Computed values

1. CaNiGe2O6 [C2/c], at 300 K: r²SCAN+U cubic forces at classical thermal displacements percent of harmonic 15, four phonon percent of heat carrying phonons scattering 7, tunnelling percent of conductivity 9